First-principles data

orthorhombic Sr₃MgGeN₄ (Pnna), at 600 K | DFT-r2SCAN | cubic anharmonic force as a percentage of the harmonic force at classical thermal displacements: 22 | 4ph percentage of the scattering rate of heat-carrying modes: 8 | percent of lattice heat conduction due to interband phonon tunneling: 23
SrCd2As2 (P-3m1), at 300 K | r2SCAN+rVV10 | cubic anharmonic force as a percentage of the harmonic force at classical thermal displacements: 22 | 4ph percentage of the scattering rate of heat-carrying modes: 8 | percent of lattice heat conduction due to interband phonon tunneling: 3
Mg3N2 (P63/mmc), at 300 K | DFT-r2SCAN | cubic anharmonic force as a percentage of the harmonic force at classical thermal displacements: 16 | 4ph percentage of the scattering rate of heat-carrying modes: 5 | percent of lattice heat conduction due to interband phonon tunneling: 4
monoclinic Ti₂TeSe₆ (C2/m), at 300 K | r2SCAN+rVV10 | cubic anharmonic force as a percentage of the harmonic force at classical thermal displacements: 19 | 4ph percentage of the scattering rate of heat-carrying modes: 9 | percent of lattice heat conduction due to interband phonon tunneling: 9
Rb2CaP2O6 (R-3m), at 600 K | DFT-r2SCAN | cubic anharmonic force as a percentage of the harmonic force at classical thermal displacements: 21 | 4ph percentage of the scattering rate of heat-carrying modes: 35 | percent of lattice heat conduction due to interband phonon tunneling: 27
ZrS2 (Fd-3m), at 600 K | DFT-r2SCAN | cubic anharmonic force as a percentage of the harmonic force at classical thermal displacements: 25 | 4ph percentage of the scattering rate of heat-carrying modes: 13 | percent of lattice heat conduction due to interband phonon tunneling: 17
rhombohedral Sr₄PtO₆ (R3̄c), at 300 K | DFT-r2SCAN | cubic anharmonic force as a percentage of the harmonic force at classical thermal displacements: 17 | 4ph percentage of the scattering rate of heat-carrying modes: 5 | percent of lattice heat conduction due to interband phonon tunneling: 9
orthorhombic SrGa₂Se₄ (Cccm), at 600 K | r2SCAN+rVV10 | cubic anharmonic force as a percentage of the harmonic force at classical thermal displacements: 26 | 4ph percentage of the scattering rate of heat-carrying modes: 13 | percent of lattice heat conduction due to interband phonon tunneling: 11
tetragonal LiZnPS₄ (I4̄), at 300 K | DFT-r2SCAN | cubic anharmonic force as a percentage of the harmonic force at classical thermal displacements: 17 | 4ph percentage of the scattering rate of heat-carrying modes: 13 | percent of lattice heat conduction due to interband phonon tunneling: 2
tetragonal CaMg₆VO₈ (P4/mmm), at 300 K | r2SCAN+U | cubic anharmonic force as a percentage of the harmonic force at classical thermal displacements: 13 | 4ph percentage of the scattering rate of heat-carrying modes: 8
ZnCoSi2O6 (C2/c), at 300 K | r2SCAN+U | cubic anharmonic force as a percentage of the harmonic force at classical thermal displacements: 14 | 4ph percentage of the scattering rate of heat-carrying modes: 7 | percent of lattice heat conduction due to interband phonon tunneling: 9
hexagonal BaAgSb (P6₃/mmc), at 300 K | r2SCAN+rVV10 | cubic anharmonic force as a percentage of the harmonic force at classical thermal displacements: 22 | 4ph percentage of the scattering rate of heat-carrying modes: 11 | percent of lattice heat conduction due to interband phonon tunneling: 2
monoclinic NaGeNbO₅ (P2₁/c), at 600 K | DFT-r2SCAN | cubic anharmonic force as a percentage of the harmonic force at classical thermal displacements: 21 | 4ph percentage of the scattering rate of heat-carrying modes: 19 | percent of lattice heat conduction due to interband phonon tunneling: 52
KPrSiSe4 (P21), at 600 K | r2SCAN+rVV10 | cubic anharmonic force as a percentage of the harmonic force at classical thermal displacements: 26 | 4ph percentage of the scattering rate of heat-carrying modes: 18 | percent of lattice heat conduction due to interband phonon tunneling: 39
CsMn(CN)3 (Fm-3m), at 600 K | DFT-r2SCAN | cubic anharmonic force as a percentage of the harmonic force at classical thermal displacements: 21
tetragonal Nb₅Ge₃ (I4/mcm), at 300 K | DFT-r2SCAN | cubic anharmonic force as a percentage of the harmonic force at classical thermal displacements: 13 | 4ph percentage of the scattering rate of heat-carrying modes: 7 | percent of lattice heat conduction due to interband phonon tunneling: 3
orthorhombic CaSc₂O₄ (Cmcm), at 600 K | DFT-r2SCAN | cubic anharmonic force as a percentage of the harmonic force at classical thermal displacements: 20 | 4ph percentage of the scattering rate of heat-carrying modes: 13 | percent of lattice heat conduction due to interband phonon tunneling: 16
cubic Ca₈N₄Se (F4̄3m), at 300 K | DFT-r2SCAN | cubic anharmonic force as a percentage of the harmonic force at classical thermal displacements: 20 | 4ph percentage of the scattering rate of heat-carrying modes: 6 | percent of lattice heat conduction due to interband phonon tunneling: 17
orthorhombic Mg₂RhIrO₈ (Cmmm), at 300 K | DFT-r2SCAN | cubic anharmonic force as a percentage of the harmonic force at classical thermal displacements: 15 | 4ph percentage of the scattering rate of heat-carrying modes: 5 | percent of lattice heat conduction due to interband phonon tunneling: 1
trigonal InAlTeO₆ (P3̄1c), at 300 K | DFT-r2SCAN | cubic anharmonic force as a percentage of the harmonic force at classical thermal displacements: 12 | 4ph percentage of the scattering rate of heat-carrying modes: 3 | percent of lattice heat conduction due to interband phonon tunneling: 2
SrGe2B2O8 (Pnma), at 600 K | DFT-r2SCAN | cubic anharmonic force as a percentage of the harmonic force at classical thermal displacements: 19 | 4ph percentage of the scattering rate of heat-carrying modes: 21 | percent of lattice heat conduction due to interband phonon tunneling: 36
trigonal Ca₄Ta₂O₉ (P3̄c1), at 300 K | DFT-r2SCAN | cubic anharmonic force as a percentage of the harmonic force at classical thermal displacements: 15 | 4ph percentage of the scattering rate of heat-carrying modes: 4 | percent of lattice heat conduction due to interband phonon tunneling: 10
La3Bi5O12 (I-43m), at 600 K | DFT-r2SCAN | cubic anharmonic force as a percentage of the harmonic force at classical thermal displacements: 23 | 4ph percentage of the scattering rate of heat-carrying modes: 9 | percent of lattice heat conduction due to interband phonon tunneling: 41
trigonal GeSi₇O₁₆ (P3₁21), at 600 K | DFT-r2SCAN | cubic anharmonic force as a percentage of the harmonic force at classical thermal displacements: 18 | 4ph percentage of the scattering rate of heat-carrying modes: 45
orthorhombic KPrF₄ (Pnma), at 300 K | DFT-r2SCAN | cubic anharmonic force as a percentage of the harmonic force at classical thermal displacements: 20 | 4ph percentage of the scattering rate of heat-carrying modes: 7 | percent of lattice heat conduction due to interband phonon tunneling: 13
trigonal FePtSbO₆ (P3̄1c), at 300 K | r2SCAN+U | cubic anharmonic force as a percentage of the harmonic force at classical thermal displacements: 12 | 4ph percentage of the scattering rate of heat-carrying modes: 4 | percent of lattice heat conduction due to interband phonon tunneling: 3
orthorhombic KBaMnO₄ (Pnma), at 300 K | r2SCAN+U | cubic anharmonic force as a percentage of the harmonic force at classical thermal displacements: 17 | 4ph percentage of the scattering rate of heat-carrying modes: 35 | percent of lattice heat conduction due to interband phonon tunneling: 45
hexagonal Y₃CuSiSe₇ (P6₃), at 600 K | DFT-r2SCAN | cubic anharmonic force as a percentage of the harmonic force at classical thermal displacements: 24 | 4ph percentage of the scattering rate of heat-carrying modes: 13 | percent of lattice heat conduction due to interband phonon tunneling: 37
tetragonal CaMnTi₂O₆ (P4₂mc), at 300 K | r2SCAN+U | cubic anharmonic force as a percentage of the harmonic force at classical thermal displacements: 14 | 4ph percentage of the scattering rate of heat-carrying modes: 8 | percent of lattice heat conduction due to interband phonon tunneling: 34
GaCrSe3 (Pnma), at 600 K | DFT-r2SCAN | cubic anharmonic force as a percentage of the harmonic force at classical thermal displacements: 24 | 4ph percentage of the scattering rate of heat-carrying modes: 10 | percent of lattice heat conduction due to interband phonon tunneling: 3
orthorhombic Ba₄InTaO₈ (Cmmm), at 300 K | DFT-r2SCAN | cubic anharmonic force as a percentage of the harmonic force at classical thermal displacements: 16 | 4ph percentage of the scattering rate of heat-carrying modes: 14 | percent of lattice heat conduction due to interband phonon tunneling: 11
monoclinic Si (C2/m), at 600 K | DFT-r2SCAN | cubic anharmonic force as a percentage of the harmonic force at classical thermal displacements: 21 | 4ph percentage of the scattering rate of heat-carrying modes: 12 | percent of lattice heat conduction due to interband phonon tunneling: 1